Calculations on iron oxide (Fe$_{2}$O$_{3}$) (R$\bar{3}$c) with WC (remark: other calculations of this phase find no net moment) yield a net moment of 2.0 μB per formula unit. Calculations on TiWB4 (P6/mmm) with r²SCAN yield a magnetic moment of 0.00 μB/formula unit.